crystal	space group	functional	result
Y3Ni4Ge4	Immm	MACE-MPA-0 (machine-learned potential)	volume of the unit cell 376.5 Å³; number of formula units Z 2
NbVO5	Pmn21	DFT-PBEsol	volume of the unit cell 184.0 Å³; number of atoms in the cell 14